When Hf2FePd (P4/mmm) is calculated with r2SCAN meta-GGA, the normalized volume derivative of the magnetic moment, (V/M)(dM/dV) is 1.87 and the incompressibility K is 153 GPa.

We ran r2SCAN meta-GGA on intermetallic MgTa$_{5}$Ru$_{6}$ (Immm) and found that its normalized volume derivative of the magnetic moment, (V/M)(dM/dV) is 19.5 and its incompressibility K is 241 GPa.

We ran r2SCAN meta-GGA on Ruddlesden–Popper Ru$_{3}$Sr$_{4}$O$_{10}$ (Cmce) and found that its normalized volume derivative of the magnetic moment, (V/M)(dM/dV) is 0.07.

We ran r2SCAN meta-GGA on intermetallic Hf$_{3}$Co$_{8}$Pd (R3m) and found that its normalized volume derivative of the magnetic moment, (V/M)(dM/dV) is 1.12 and its incompressibility K is 180 GPa.

When intermetallic Ti$_{2}$Cr$_{3}$Fe (R$\bar{3}$m) is calculated with r2SCAN meta-GGA, the normalized volume derivative of the magnetic moment, (V/M)(dM/dV) is 6.03 and the incompressibility K is 130 GPa.

When γ2-Al$_{8}$Mn$_{5}$ is calculated with r2SCAN meta-GGA, the normalized volume derivative of the magnetic moment, (V/M)(dM/dV) is 1.34 and the incompressibility K is 86.5 GPa.

When intermetallic FePt$_{12}$Zn$_{3}$ (P4/mmm) is calculated with r2SCAN meta-GGA, the normalized volume derivative of the magnetic moment, (V/M)(dM/dV) is 0.72 and the incompressibility K is 238 GPa.